crystal & symmetry & case & method & result \\
\hline
YIn$_2$AlS$_6$ & C2/c & temperature: 600 K & r2SCAN+rVV10 & frequency below which heat is carried (50%) 31 cm-1; frequency below which heat is carried (90%) 114 cm-1 \\
Ba$_2$MgH$_6$ & P$\bar{3}$m1 & temperature: 300 K & r2SCAN & frequency below which heat is carried (50%) 57 cm-1; frequency below which heat is carried (90%) 99 cm-1 \\
gillespite-type SrCrSi$_4$O$_{10}$ & - & temperature: 300 K & r2SCAN+U & frequency below which heat is carried (90%) 519 cm-1 \\
LiRhS$_4$ & P2$_1$/c & temperature: 600 K & r2SCAN & frequency below which heat is carried (50%) 88 cm-1; frequency below which heat is carried (90%) 174 cm-1 \\
Ba3Bi2 & P-3m1 & at 300 K & r2SCAN+rVV10 & frequency below which heat is carried (50%) 25 cm-1; frequency below which heat is carried (90%) 63 cm-1 \\
Bi$_2$Te$_2$S & P2$_1$/m & temperature: 300 K & r2SCAN+rVV10 & frequency below which heat is carried (50%) 37 cm-1; frequency below which heat is carried (90%) 98 cm-1 \\
magnesium monoxide & Fm$\bar{3}$m & temperature: 600 K & r2SCAN & frequency below which heat is carried (50%) 232 cm-1; frequency below which heat is carried (90%) 417 cm-1 \\
Ba$_3$ZnRu$_2$O$_9$ & P6$_3$/mmc & temperature: 600 K & r2SCAN & frequency below which heat is carried (50%) 60 cm-1; frequency below which heat is carried (90%) 300 cm-1 \\
corundum-type Mg$_4$Nb$_2$O$_9$ & - & temperature: 600 K & r2SCAN & frequency below which heat is carried (50%) 85 cm-1; frequency below which heat is carried (90%) 204 cm-1 \\
Co2Si-type dinickel germanide & - & temperature: 300 K & r2SCAN & frequency below which heat is carried (50%) 66 cm-1; frequency below which heat is carried (90%) 185 cm-1 \\
gallium(III) iodate & P6$_3$ & temperature: 300 K & r2SCAN & frequency below which heat is carried (50%) 35 cm-1; frequency below which heat is carried (90%) 92 cm-1 \\
YPaS$_4$ & C2/m & temperature: 300 K & r2SCAN+rVV10 & frequency below which heat is carried (50%) 43 cm-1; frequency below which heat is carried (90%) 121 cm-1 \\
BiTiRuO6 & P312 & at 300 K & r2SCAN & frequency below which heat is carried (50%) 61 cm-1; frequency below which heat is carried (90%) 292 cm-1 \\
GaRhSe$_3$ & Pnma & temperature: 300 K & r2SCAN+rVV10 & frequency below which heat is carried (50%) 45 cm-1; frequency below which heat is carried (90%) 93 cm-1 \\
Cs$_2$Li$_2$SiO$_4$ & P$\bar{1}$ & temperature: 300 K & r2SCAN & frequency below which heat is carried (50%) 36 cm-1; frequency below which heat is carried (90%) 203 cm-1 \\
Zn2VO4 & C2/m & at 300 K & r2SCAN+U & frequency below which heat is carried (50%) 82 cm-1; frequency below which heat is carried (90%) 313 cm-1 \\